{"formula": "InMgIO6", "sg": "P321, no. 150", "xc": "r2SCAN+rVV10", "cell volume (Z = 3) [Å³]": 311.3, "volume per atom [Å³]": 11.53}
{"formula": "HfSi2C3", "sg": "P3m1, no. 156", "xc": "r2SCAN", "conventional cell volume [Å³]": 145.6, "number of formula units Z": 2, "volume per atom [Å³]": 12.13}
{"formula": "W3V2Nb3", "sg": "Immm, no. 71", "xc": "r2SCAN", "conventional cell volume (16 atoms) [Å³]": 256.2}
{"formula": "La4Te7", "sg": "P-42m, no. 111", "xc": "r2SCAN+rVV10", "unit cell volume (Z = 1) [Å³]": 369.2}
{"formula": "Mo4S5SeTe2", "sg": "Cm, no. 8", "xc": "r2SCAN+D3(BJ)", "cell volume V [Å³]": 485.7, "number of formula units Z": 2}
{"formula": "CoMnP", "sg": "P4/nmm, no. 129", "xc": "r2SCAN+rVV10", "volume of the conventional unit cell (6 atoms) [Å³]": 71.76, "volume per atom [Å³]": 11.96}
{"formula": "NiMoF6", "sg": "R-3", "xc": "r2SCAN+U", "unit cell volume (hexagonal axes, 24 atoms) [Å³]": 309.4}
{"formula": "SnHfSr2O6", "sg": "P4/mmm, no. 123", "xc": "PBE", "conventional cell volume [Å³]": 140.2, "number of formula units Z": 1}
{"formula": "Zr2AuScO6", "sg": "I-42m, no. 121", "xc": "SevenNet-l3i5 (machine-learned potential)", "conventional cell volume [Å³]": 260.8, "number of formula units Z": 2}
{"formula": "ZnLiSr2Ba2", "sg": "Amm2, no. 38", "xc": "PET-OMat-S (machine-learned potential)", "unit-cell volume [Å³]": 536.1, "number of atoms in the cell": 12}
{"formula": "NaYS2", "sg": "R-3m", "xc": "PET-OMAD-S (machine-learned potential)", "volume of the unit cell (hexagonal axes, 12 atoms) [Å³]": 265.1}
{"formula": "Bi2Ba3KH", "sg": "Imm2, no. 44", "xc": "r2SCAN", "unit cell volume [Å³]": 527.4, "number of atoms in the cell": 14}
{"formula": "RbFeO3", "sg": "Pnma", "xc": "r2SCAN+U", "unit cell volume [Å³]": 346.2, "number of atoms in the cell": 20, "volume per atom [Å³]": 17.31}
{"formula": "ReSr2NaO6", "sg": "P21/c, no. 14", "xc": "r2SCAN", "volume of the unit cell (Z = 2) [Å³]": 269.4}
{"formula": "antiperovskite InMn3N", "xc": "r2SCAN+rVV10", "unit cell volume (5 atoms) [Å³]": 67.65, "volume per atom [Å³]": 13.53}
{"formula": "InB5P6", "sg": "P-62m", "xc": "LDA", "volume of the conventional unit cell (Z = 1) [Å³]": 201.7}
{"formula": "Rh2Co3La", "sg": "Cmmm, no. 65", "xc": "PBEsol", "cell volume V [Å³]": 181.8, "number of atoms in the cell": 12}
{"formula": "B2 RhSc", "xc": "MACE-MPA-0 (machine-learned potential)", "unit cell volume (Z = 1) [Å³]": 33.56}
{"formula": "PtTa", "sg": "Pm-3m, no. 221", "xc": "MACE-MPA-0 (machine-learned potential)", "unit cell volume (Z = 1) [Å³]": 34.15}
{"formula": "TaGaO4", "sg": "Pna21, no. 33", "xc": "r2SCAN", "unit cell volume (Z = 4) [Å³]": 257.1, "volume per atom [Å³]": 10.71}
{"formula": "Mo3Sb", "sg": "Pm-3n, no. 223", "xc": "r2SCAN", "volume of the unit cell [Å³]": 132.0, "number of formula units Z": 2}
{"formula": "AlInLa", "sg": "P63/mmc, no. 194", "xc": "vdW-DF-cx", "cell volume (Z = 2) [Å³]": 154.0}
{"formula": "EuCo3Si2", "sg": "Imma", "xc": "PBE+U", "volume of the conventional unit cell (24 atoms) [Å³]": 340.8}
{"formula": "Cr2RbO4", "sg": "P21/m, no. 11", "xc": "r2SCAN+U", "unit cell volume (Z = 2) [Å³]": 195.7}
{"formula": "BiSnBa2Sb", "sg": "Pmmn, no. 59", "xc": "r2SCAN+rVV10", "unit cell volume (Z = 2) [Å³]": 367.3}
{"formula": "Hf2Si", "sg": "P63/mmc, no. 194", "xc": "vdW-DF3-opt2", "cell volume V [Å³]": 109.1, "number of formula units Z": 2}
{"formula": "In4HfO8", "sg": "C2/m", "xc": "PBEsol", "unit cell volume [Å³]": 380.9, "number of formula units Z": 2}
{"formula": "Ta3TiC2Pb2", "sg": "P3m1, no. 156", "xc": "PBEsol", "volume of the conventional unit cell [Å³]": 126.6, "number of atoms in the cell": 8}
{"formula": "SnAg3", "sg": "P-3m1, no. 164", "xc": "PBEsol", "unit cell volume [Å³]": 75.18, "number of formula units Z": 1}
{"formula": "Al4GaSb5", "sg": "Imm2, no. 44", "xc": "PET-MAD-S 1.6 (machine-learned potential)", "unit cell volume [Å³]": 588.6, "number of formula units Z": 2, "volume per atom [Å³]": 29.43}
{"formula": "IrPSe", "sg": "Pca21", "xc": "PBE", "cell volume V [Å³]": 201.6, "number of atoms in the cell": 12, "volume per atom [Å³]": 16.80}
{"formula": "Al2NP", "sg": "Pmn21, no. 31", "xc": "rMS-RPBEl", "cell volume V (Z = 2) [Å³]": 119.3}